DFT results

MnAgF₃ in Pm3̄m was studied in DFT (PBEsol), where its cell volume (Z = 1) equals 68.17 Å³.
Within DFT (PBE), BSO₄F in Cc is found to have a unit cell volume (Z = 4) of 345.2 Å³.
Within HSEsol, Ag2PdBr6 in P-31m is found to have a unit cell volume of 223.2 Å³ and a number of atoms in the cell of 9.
Within MACE-MPA-0 (machine-learned potential), LuTi5 in P6/mmm (remark: doubtful: it relaxed to a cell whose proportions differ from the given one's by over 8%) is found to have a unit-cell volume (6 atoms) of 124.5 Å³ and a volume per atom of 20.75 Å³.
Within MS0, AlNb₂ in P6₃/mmc is found to have a volume of the unit cell (6 atoms) of 102.3 Å³ and a volume per atom of 17.05 Å³.
Within DFT (r2SCAN), HgTaO3 in P-4c2 is found to have a unit-cell volume (Z = 16) of 1211 Å³.
GaCo₈Hf₃ in R3m was studied in DFT (r2SCAN), where its unit-cell volume (hexagonal axes) equals 476.6 Å³ and its number of atoms in the cell equals 36.
Within optB86b-vdW, AlCoRuHf in F4̄3m is found to have a conventional cell volume of 228.6 Å³ and a number of formula units Z of 4.
Cd₃SbCl₃ in Pm was studied in r2SCAN+D4, where its conventional cell volume equals 227.4 Å³ and its number of atoms in the cell equals 7.
rock-salt yttrium antimonide in Fm3̄m was studied in DFT (r2SCAN), where its unit cell volume equals 239.7 Å³ and its number of atoms in the cell equals 8.
Within DFT (r2SCAN), IrScTe in F4̄3m is found to have a unit cell volume (12 atoms) of 250.3 Å³.
Within DFT (LDA), InZnBa₂ in Fm3̄m is found to have a unit cell volume of 529.2 Å³ and a number of formula units Z of 4.